First-principles data

formula & space group & theory & remark & result \\
\hline
CoZn & P4/mmm & the RPA on formation and cohesion (on r2SCAN's orbitals) & from ferromagnetic hcp Co & ACFDT-RPA formation energy 0.04 eV atom⁻¹ \\
NiPt & Pm$\bar{3}$m & PBEsol & doubtful & Fermi velocity averaged over the Fermi surface 2.898 10⁵ m/s \\
rutile TaO2 & P42/mnm & r2SCAN-L & - & density of electronic states g(E) within roughly 0.2 eV on either side of the Fermi level 0.373 states/eV per atom \\
Ga7AlN6P2 & Cm & r2SCAN & - & lattice parameter a 12.45 Å; lattice parameter b 3.338 Å; c-axis length 11.52 Å \\